{"formula": "C40 titanium disilicide", "sg": "P6₂22", "xc": "r2SCAN", "conventional cell volume (9 atoms) [Å³]": 125.8, "volume per atom [Å³]": 13.98}
{"formula": "NiCu", "sg": "Pm-3m", "xc": "MACE-MPA-0 (machine-learned potential)", "cell volume (Z = 1) [Å³]": 22.95}
{"formula": "C8H7PO2", "sg": "P21", "xc": "rVV10", "cell volume V (36 atoms) [Å³]": 382.6}
{"formula": "BaAl₂HfO₆", "sg": "R32", "xc": "PBEsol", "volume of the unit cell (hexagonal axes, Z = 3) [Å³]": 324.6}
{"formula": "normal spinel dimagnesium titanate", "sg": "Fd-3m", "xc": "rigid-ion Morse (force field)", "unit cell volume (Z = 8) [Å³]": 605.4, "volume per atom [Å³]": 10.81}
{"formula": "rock-salt titanium mononitride", "xc": "PBE", "cell volume V [Å³]": 76.62, "number of formula units Z": 4}
{"formula": "LiAgReI6", "sg": "R3", "xc": "rev-vdW-DF2", "unit cell volume (hexagonal axes, Z = 3) [Å³]": 878.5}
{"formula": "Si₂GeSn", "sg": "R3m", "xc": "PET-OMat-S (machine-learned potential)", "cell volume V (hexagonal axes, 12 atoms) [Å³]": 296.8, "volume per atom [Å³]": 24.73}
{"formula": "C₄H₆N₁₁NaO₂", "sg": "C2/c", "xc": "r²SCAN+rVV10", "unit-cell volume (96 atoms) [Å³]": 974.4, "volume per atom [Å³]": 10.15}
{"formula": "ScNi3H", "sg": "Pm-3m", "xc": "PBEsol", "volume of the conventional unit cell (5 atoms) [Å³]": 50.50}
{"formula": "Cu4ZnCdSn2S8", "sg": "C2", "xc": "HSE06", "unit-cell volume [Å³]": 667.5, "number of formula units Z": 2, "volume per atom [Å³]": 20.86}
{"formula": "PrZnSbO", "sg": "P4/nmm", "xc": "r2SCAN", "unit cell volume [Å³]": 169.4, "number of formula units Z": 2}
{"formula": "Al2CS", "sg": "R-3m", "xc": "PBE", "unit-cell volume (hexagonal axes) [Å³]": 147.1, "number of atoms in the cell": 12, "volume per atom [Å³]": 12.26}
{"formula": "BiCu₂TeBr₃", "sg": "P3m1", "xc": "HSEsol", "cell volume (7 atoms) [Å³]": 193.9}
{"formula": "LuBiV₂O₈", "sg": "I-4", "xc": "PBEsol", "unit cell volume [Å³]": 285.9, "number of atoms in the cell": 24}
{"formula": "zirconium oxide", "sg": "P2₁/m", "xc": "r2SCAN", "unit cell volume (6 atoms) [Å³]": 70.92}
{"formula": "lanthanum tantalum oxynitride", "sg": "Fmmm", "xc": "r2SCAN", "volume of the unit cell (Z = 8) [Å³]": 525.2, "volume per atom [Å³]": 13.13}
{"formula": "CdZn3Te2Se2", "sg": "Pmm2", "xc": "HSE06", "unit cell volume (8 atoms) [Å³]": 219.3}
{"formula": "Sn₂SiGe₃", "sg": "P3m1", "xc": "GFN1-xTB (tight binding)", "volume of the conventional unit cell [Å³]": 318.3, "number of formula units Z": 2}
{"formula": "InGaSe2", "sg": "P-6m2", "xc": "LDA", "cell volume [Å³]": 204.2, "number of atoms in the cell": 8}
{"formula": "MgLaZnIn", "sg": "F-43m", "xc": "HSE06", "cell volume [Å³]": 394.5, "number of formula units Z": 4, "volume per atom [Å³]": 24.66}
{"formula": "HfZr3S8", "sg": "I-42m", "xc": "PBEsol", "unit-cell volume [Å³]": 482.1, "number of atoms in the cell": 24}
{"formula": "LiAlSn₂O₆", "sg": "P4/mmm", "xc": "PBEsol", "conventional cell volume (10 atoms) [Å³]": 127.1}
{"formula": "calcite-type nickel(II) carbonate", "xc": "r2SCAN", "unit-cell volume (hexagonal axes) [Å³]": 267.5, "number of formula units Z": 6}
{"formula": "BaF2", "sg": "P4/nmm", "xc": "PBE0", "conventional cell volume [Å³]": 110.2, "number of atoms in the cell": 6}
{"formula": "TaMoN", "sg": "P3m1", "xc": "PBE", "unit-cell volume [Å³]": 39.02, "number of atoms in the cell": 3}
{"formula": "hcp tantalum metal", "xc": "EAM (force field)", "remark": "doubtful: it relaxed to a cell whose proportions differ from the given one's by over 8%", "unit-cell volume [Å³]": 37.15, "number of atoms in the cell": 2}
{"formula": "La₂PtN₂", "sg": "I4/mmm", "xc": "HSE06", "cell volume V [Å³]": 177.2, "number of formula units Z": 2, "volume per atom [Å³]": 17.72}
{"formula": "Ti6Mn7H2", "sg": "C2/m", "xc": "PBEsol", "unit-cell volume [Å³]": 343.5, "number of formula units Z": 2, "volume per atom [Å³]": 11.45}
{"formula": "ZnAl₂SnN₄", "sg": "I-42m", "xc": "r2SCAN", "volume of the conventional unit cell (Z = 2) [Å³]": 189.1}
{"formula": "SnSSe", "sg": "Pc", "xc": "r2SCAN", "cell volume V (12 atoms) [Å³]": 369.9}
{"formula": "Na₅LiBi₃", "sg": "C2", "xc": "r2SCAN", "unit cell volume [Å³]": 1008, "number of atoms in the cell": 36}